First-principles data

- cubic GeSe: PBEsol cell volume V 171.3 Å³, number of formula units Z 4
- BeGaSiP3 (R3m): r²SCAN+rVV10 cell volume V (hexagonal axes) 322.4 Å³, number of atoms in the cell 18
- Li2ZnSiS4 (I-4): HSE06 cell volume V 311.4 Å³, number of formula units Z 2
- M-type LuTaO4 (C2/c): r2SCAN cell volume V 283.9 Å³, number of formula units Z 4
- MnFePtNi (R3m): MACE-MPA-0 (machine-learned potential) (remark: not the ground state) cell volume V (hexagonal axes) 155.1 Å³, number of formula units Z 3
- Cs4Ag2AsSb (Amm2): r2SCAN cell volume V (16 atoms) 638.4 Å³
- MgCd2HgTe4 (P3m1): HSE06 cell volume V 279.8 Å³, number of formula units Z 1
- B1 LiCl: RPBE+D3 cell volume V (8 atoms) 137.1 Å³
- ReO3 (P4/mmm): HSE06 cell volume V 51.77 Å³, number of formula units Z 1, volume per atom 12.94 Å³
- MnNiAl2 (P4/mmm): HSE06 (remark: doubtful) cell volume V (4 atoms) 54.75 Å³, volume per atom 13.69 Å³
- KB2F7 (Cm): r²SCAN+rVV10 cell volume V (20 atoms) 275.6 Å³
- MgCo3O6 (C2/m): r²SCAN+U cell volume V 195.6 Å³, number of atoms in the cell 20, volume per atom 9.780 Å³
- Ni3TeP3Cl3 (R3): PBE+D3(BJ) cell volume V (hexagonal axes) 589.0 Å³, number of formula units Z 3, volume per atom 19.63 Å³
- HfPd6Te (P4/mmm): r2SCAN cell volume V (8 atoms) 130.6 Å³
- Ba7Ca16HgBr48 (P3): r²SCAN0 cell volume V 2604 Å³, number of formula units Z 1, volume per atom 36.16 Å³
- La3Sc5O12 (Ia-3d): HSE06 cell volume V (160 atoms) 2270 Å³